DFT results

PET-OMAD-S (machine-learned potential) run on Cs₃RbCu₂AsP in Pm finished: conventional cell volume = 252.6 Å³, number of formula units Z = 1